At the DFT (PBEsol) level, In2GeBr2I2 (space group C2/m) shows a polycrystalline transverse sound velocity of 1.250 km/s and a Θ$_D$ (elastic) of 129.9 K.

According to DFT (PBEsol), ZrV$_2$N$_3$ (space group P4/mmm) has a polycrystalline transverse sound velocity of 4.755 km/s and a Θ$_D$ (elastic) of 736.4 K.

According to DFT (PBEsol), ScHfN$_2$ (space group P6$_3$/mmc) has a polycrystalline transverse sound velocity of 4.161 km/s and a Θ$_D$ (elastic) of 610.4 K.

According to EAM (force field), Co2PdPtNi8 (space group C2/m) has a polycrystalline transverse sound velocity of 2.554 km/s and a Θ$_D$ (elastic) of 378.4 K.

At the DFT (r2SCAN) level, Hg2InAlBr4 (space group Cm) shows a polycrystalline transverse sound velocity of 0.855 km/s and a Θ$_D$ (elastic) of 87.45 K.

According to PET-OMat-S (machine-learned potential), W$_2$Co$_6$AlCu$_3$ (space group I4mm) has a polycrystalline transverse sound velocity of 2.745 km/s and a Θ$_D$ (elastic) of 398.7 K.

At the BEEF-vdW level, MnN (space group I4/mmm) shows a polycrystalline transverse sound velocity of 4.315 km/s and a Θ$_D$ (elastic) of 683.2 K.

According to DFT (PBEsol), CrMoCo$_8$ (space group P4/m) (remark: doubtful) has a polycrystalline transverse sound velocity of 3.612 km/s and a Θ$_D$ (elastic) of 543.2 K.

At the HSE12 level, CaCd$_2$S$_3$ (space group C2/m) (constrained to the CaMg$_2$S$_3$ lattice) shows a polycrystalline transverse sound velocity of 2.952 km/s and a Θ$_D$ (elastic) of 366.7 K.

According to DFT (PBEsol), CoNi$_{12}$Cu$_3$ (space group P4/mmm) has a polycrystalline transverse sound velocity of 3.200 km/s and a Θ$_D$ (elastic) of 485.9 K.

At the DFT (PBEsol) level, Bi$_2$ScAlO$_6$ (space group R3) shows a polycrystalline transverse sound velocity of 2.771 km/s and a Θ$_D$ (elastic) of 399.2 K.

At the PET-OMat-S (machine-learned potential) level, ZrPd$_6$Ga (space group Cmmm) (chemically ordered, Cmmm) shows a polycrystalline transverse sound velocity of 2.293 km/s and a Θ$_D$ (elastic) of 305.6 K.

At the DFT (PBEsol) level, Ca$_2$ZnTe$_3$ (space group Immm) shows a polycrystalline transverse sound velocity of 1.568 km/s and a Θ$_D$ (elastic) of 172.1 K.

At the DFT (PBEsol) level, Mg4VPAs6 (space group Cm) shows a polycrystalline transverse sound velocity of 1.745 km/s and a Θ$_D$ (elastic) of 202.6 K.

According to PET-OMAD-S (machine-learned potential), Hg$_2$Cd$_2$S$_2$TeSe (space group Cm) (chemically ordered, Cm) has a polycrystalline transverse sound velocity of 1.454 km/s and a Θ$_D$ (elastic) of 160.7 K.

At the DFT (PBEsol) level, In$_2$GaAlSb$_3$P (space group Cm) shows a polycrystalline transverse sound velocity of 2.288 km/s and a Θ$_D$ (elastic) of 246.3 K.

According to DFT (PBEsol), FeCuN (space group P4/nmm) has a polycrystalline transverse sound velocity of 2.820 km/s and a Θ$_D$ (elastic) of 445.2 K.

According to PET-OMat-S (machine-learned potential), Sc6Bi3SbTe2 (space group C2) has a polycrystalline transverse sound velocity of 2.079 km/s and a Θ$_D$ (elastic) of 231.4 K.

According to DFT (PBEsol), SrAl2S2Se2 (space group Cccm) has a polycrystalline transverse sound velocity of 2.545 km/s and a Θ$_D$ (elastic) of 289.5 K.

At the HSEsol level, Fe$_2$Co$_3$Sn (space group P$\bar{3}$m1) shows a polycrystalline transverse sound velocity of 3.404 km/s and a Θ$_D$ (elastic) of 485.9 K.

At the MACE-MPA-0 (machine-learned potential) level, Zr$_8$GaCo$_3$ (space group P422) shows a polycrystalline transverse sound velocity of 1.886 km/s and a Θ$_D$ (elastic) of 238.1 K.

According to PET-OMat-S (machine-learned potential), HfZrTi$_8$Mn$_2$ (space group P$\bar{1}$) has a polycrystalline transverse sound velocity of 2.913 km/s and a Θ$_D$ (elastic) of 378.4 K.

At the PET-OMAD-S (machine-learned potential) level, Mg$_2$Al$_3$GaS$_4$Se$_4$ (space group P1) shows a polycrystalline transverse sound velocity of 2.461 km/s and a Θ$_D$ (elastic) of 285.6 K.

At the SevenNet-0 (machine-learned potential) level, V6ZnHgN (space group I4/mmm) shows a polycrystalline transverse sound velocity of 2.270 km/s and a Θ$_D$ (elastic) of 321.4 K.